Simulation summary

Task: estimate the r2SCAN, from the optical spectrum result for PrCu2In in Fm-3m, cubic.
Answer: plasma energy of the free electrons 4.30 eV

Task: estimate the r2SCAN, from the optical spectrum result for BaPdGa in Pnma, orthorhombic.
Answer: plasma energy of the free electrons 3.06 eV

Q: What does r2SCAN, from the optical spectrum give for Y4Ge2N in I4/mmm?
A: The plasma energy of the free electrons is 2.59 eV.

Q: What does r2SCAN, from the optical spectrum give for La3SnO2 in I4/mmm, tetragonal?
A: The plasma energy of the free electrons is 3.11 eV.